First-principles data

At the r²SCAN level, Al2CoFe (I4/mmm) shows a Néel point of 609 K, a mean-field ordering temperature of 740 K, a Curie–Weiss temperature of -79 K, a bandwidth of the spin-wave dispersion of 509 meV, a maximum magnon velocity of 110 km s⁻¹ and a minimum spin-wave velocity of 53 km s⁻¹.
According to r²SCAN, InAgSiS4 (I-4) has a cell volume per atom of 24.2 Å³/atom.